DFT results

DFT-r2SCAN run on Ag4TiTe4 (space group I-42m), -1.5% biaxial strain in the (110) plane finished: static dielectric constant = 10.7
DFT-PBEsol run on Cd2AlIn3O8 (space group R-3m) (remark: doubtful) finished: static dielectric constant = 11.3
DFT-r2SCAN run on BaGaF5 (space group P212121) finished: static dielectric constant = 9.0
DFT-r2SCAN run on HoP5 (space group P21/m) finished: static dielectric constant = 13.6